First-principles data

Formula; Space group; Functional; Result
monoclinic zirconium dioxide; No. 14; GGA-PBEsol; "volume of the conventional unit cell 138.6 Å³; number of atoms in the cell 12; volume per atom 11.55 Å³"
Co₂Nb₄O₁₃; No. 12; r2SCAN+U; "volume of the unit cell 478.0 Å³; number of atoms in the cell 38"